formula; symmetry; case; method; remark; result
In2Te2S; Imm2; -; r²SCAN+SOC; -; "Seebeck tensor component Saa at 900 K without doping -493 μV K⁻¹; undoped thermopower at 900 K with ∇T along b -534 μV K⁻¹; intrinsic c-axis thermopower at 900 K -408 μV K⁻¹"
ZrRu4Zn2Ge; P4/mmm; -; r²SCAN; -; "free-carrier plasma frequency 4.60 eV; √⟨v_F²⟩ 4.08 ×10⁵ m/s; figure of merit ρ0λ 10.2 ×10⁻¹⁶ Ω m²; min. plasma freq. 4.22 eV; maximum plasma frequency 4.78 eV; product of bulk resistivity and mean free path (ρ0λ) along the optimal axis 9.59 ×10⁻¹⁶ Ω m²"
TaAu2; I4/mmm; -; r²SCAN; -; average volume per atom 18 Å^3/atom
CsYTl2I6; R3; -; r²SCAN; -; "lattice parameter a 8.727 Å; cell length c 23.03 Å; density 4.566 g/cm3; average nearest-neighbor distance 3.209 Å; average bond length from Tl to its 6 closest atoms 3.519 Å"
Na6MgCl8; Fm-3m; -; a learned potential, at 300 K with vibrations, on a structure that the potential relaxed and DFT didn't; -; vibrationally corrected equilibrium volume at room temperature (machine learning interatomic potential) 23.45 Å^3/atom
Ga0.4375In0.5625As–Al0.3125In0.6875As heterointerface, strained to InP (001); -; -; HSE06+SOC; -; "conduction band lineup (Al0.3125In0.6875As measured from Ga0.4375In0.5625As) 0.287 eV; valence band lineup (Ga0.4375In0.5625As measured from Al0.3125In0.6875As) 0.115 eV; calculated energy gap of Ga0.4375In0.5625As 0.601 eV; calculated energy gap of Al0.3125In0.6875As 1.003 eV"
K3Ce2ZrSe6; C2/m; -; HSE06; -; calculated min. direct gap 0.62 eV
CaMg3SiN4; I4_1/a; La-for-Ca substitution; r²SCAN with HSE06 band edges; further charges may be stable; "number of unpaired electrons per defect of charge +1 0.00; number of unpaired electrons per defect of charge 0 1"
carbon bisulfide; P4_2/mnm; +1.5% biaxial strain in the (001) plane; PET-OMAD-S+D3(BJ) (machine-learned potential); doubtful: it relaxed to a cell whose proportions differ from the given one's by over 8%; lowest ω_opt(Γ) (< 0 if imaginary) 36.40 cm-1
arsenious oxide; P2_1; -; derived from diffusion Monte Carlo on cohesion (with LDA's fixed nodes) and from the RPA on formation and cohesion (on r²SCAN's orbitals); -; cohesive-energy deficit in the random-phase approximation (RPA) 0.18 eV per atom
Cs2K2TiO4; I-42m; -; r²SCAN+rVV10; -; calculated min. direct gap 3.27 eV
indium thiobromide; P2_1/c; -; r²SCAN+rVV10; -; average volume per atom 27 Å^3/atom
Ir4CoAl5; P4/mmm; -; PBEsol; -; ΔEf -0.9 eV per atom
rhombohedral GaMo4Se8; -; -; r²SCAN shifted to the HSE06 gap; -; "RI at 589 nm (polarization ⊥ c) 3.78; refractive index n in the crystallographic c direction at λ = 589 nm 3.90"
CsInS2; R-3m; on the lattice of CsScS2; HSE06; -; calculated bandgap energy 3.1 eV
TiAl14; P42/mnm; -; r²SCAN; -; "intensity reflection coefficient at 450 nm 80 %; intensity reflection coefficient at 550 nm 79 %; intensity reflection coefficient at 633 nm 80 %; intensity reflection coefficient at 650 nm 80 %"